{"compound": "GaIn3Sr4", "space_group": "Pmm2, No. 25", "method": "r2SCAN", "main component V_zz of the EFG tensor at Ga [×10²¹ V/m²]": 5.47, "η_Q(Ga)": 0.41, "Ga quadrupolar coupling magnitude [MHz]": 22.6, "position of the highest-frequency peak in the gallium NQR spectrum [MHz]": 11.6}
{"compound": "wurtzite ZnSe", "system": "(10-10) slab, ZnSe termination above ZnSe", "lab value": "ZnSe (F-43m): surface energy 0.6 J/m² ((110) face, fracture energy, fracture experiments)", "method": "r2SCAN", "surface energy per unit area [J m⁻²]": 0.38}
{"compound": "sodium tantalate/calcium titanate heterojunction grown on CaTiO3(001)", "method": "a dielectric-dependent hybrid + spin-orbit coupling", "valence band offset (first layer relative to the second layer) [eV]": -0.446, "theoretical bandgap of the first layer [eV]": 4.49, "theoretical bandgap of the second layer [eV]": 3.92}
{"compound": "PdIn on top of α-Ga2O3(0001)", "method": "r2SCAN with HSE06 band edges", "remark": "this method failed its lab check", "φ_Bn [eV]": 1.33, "φ_Bp [eV]": 3.29}
{"compound": "ZnY2S4", "space_group": "Pnma, No. 62", "system": "yttrium-site vacancy (VY), 4c lattice site at (0.23, 0.25, 0.49) in reduced coordinates", "method": "r2SCAN with HSE06 band edges", "number of singly occupied orbitals in the +3 charge state": 0.00, "number of singly occupied orbitals in the +1 charge state": 0.00, "number of singly occupied orbitals in the -2 charge state": 1, "number of singly occupied orbitals in the -3 charge state": 0.00}
{"compound": "Ba2IrO3", "space_group": "Immm", "method": "PBEsol + spin-orbit coupling", "temperature coefficient of resistivity at 300 K [% per K]": 0.41, "resistivity ρ at T = 77 K [uOhm cm]": 2.1, "lowest 8 nm nanowire resistivity among the three axes at 300 K [uOhm cm]": 6.8, "300 K current-weighted mean free path of conduction electrons [nm]": 18, "Drude scattering time τ at 300 K [fs]": 37, "κ_el at 300 K from the Wiedemann–Franz relation [W/m-K]": 46}
{"compound": "InCa3As2N", "space_group": "Immm, No. 71", "system": "positive charge carriers (holes)", "method": "r2SCAN + spin-orbit coupling", "remark": "The undoped crystal's own electrons and holes change the coefficient by 10 μV/K or more up to 10¹⁹ per cm³ at 300 K, up to 10²⁰ at 600 K and up to 10²⁰ at 900 K, and the second set's often at heavier doping and lower temperature too. Those values, of which some even have their sign reversed, hang on the gap, and on giving electrons and holes the same relaxation time. r2SCAN usually makes a gap too narrow. HSE06 gives these bands a gap of 0.02 eV", "Seebeck coefficient (1e+18 cm⁻³ doping, 300 K) [uV/K]": -65, "Seebeck coefficient (1e+19 cm⁻³ doping, 300 K) [uV/K]": 74, "Seebeck coefficient (1e+20 cm⁻³ doping, 300 K) [uV/K]": 99, "Seebeck coefficient (1e+21 cm⁻³ doping, 300 K) [uV/K]": 44}
{"compound": "Sn3Zr5Se", "space_group": "P63/mcm, No. 193", "method": "r2SCAN", "√⟨u²⟩ per Cartesian component for Zr at 298 K [angstrom]": 0.071, "√⟨u²⟩ per Cartesian component for Sn at 298 K [angstrom]": 0.072, "√⟨u²⟩ per Cartesian component for Se at 298 K [angstrom]": 0.075}
{"compound": "cubic lithium telluride (111)/cubic barium stannate (110) interface", "method": "r2SCAN+rVV10 with HSE06 band edges", "valence band offset (film relative to the substrate) [eV]": 2.67, "conduction band offset (film relative to the substrate) [eV]": 3.01}
{"compound": "EuYTl2", "space_group": "P4/mmm", "method": "r2SCAN", "V/N [Å³ per atom]": 29.0}
{"compound": "bcc molybdenum(110) on top of orthorhombic cobalt digermanide (201)", "method": "r2SCAN+rVV10", "interfacial work of separation [J m⁻²]": 4.06, "shortest interfacial contact distance [angstrom]": 2.45, "Φ(film) − Φ(substrate) [eV]": -0.204}
{"compound": "C26H36N4O8Zn", "space_group": "P-1, No. 2", "method": "r2SCAN+rVV10 shifted to the HSE06 gap", "refractive index at 589 nm for light polarized at 30° to b": 1.61, "index of refraction at 589 nm along a principal axis tilted 50° from a": 1.72, "n (λ = 589 nm, E at 36° to c)": 1.83}
{"compound": "orthorhombic barium zinc oxysulfide (011)/cubic gallium arsenide (111)A interface, fit 3", "method": "r2SCAN+rVV10 with HSE06 band edges", "valence band offset (film relative to the substrate) [eV]": -1.51, "conduction band offset (film relative to the substrate) [eV]": 0.565}
{"compound": "SnIrCoMn", "space_group": "Pmmm, No. 47", "method": "OFR2", "average DOS within approximately ±0.2 eV of the Fermi level [states/eV per atom]": 0.396, "average band velocity magnitude at E_F [10⁵ m/s]": 3.182, "degree of spin polarisation around E_F [%]": 32.22, "maximum site-projected spin moment [μB]": 3.530}
{"compound": "Ni7Mn", "space_group": "Fm-3m, No. 225", "method": "PBEsol", "majority-spin plasma energy [eV]": 4.3, "majority-spin electronic density of states N_↑(E_F) [per eV per atom]": 0.22, "e–ph coupling parameter λ_maj of majority-spin electrons": 0.072, "majority-spin transport electron-phonon coupling constant": 0.074, "plasma frequency of the minority-spin carriers [eV]": 3.4, "minority-spin density of states at the Fermi level [per eV per atom]": 0.92}
{"compound": "CoKRbO3", "space_group": "P21/m, No. 11", "method": "r2SCAN+U", "maximum local spin magnetic moment μ_spin within a sphere [μB]": 2.12}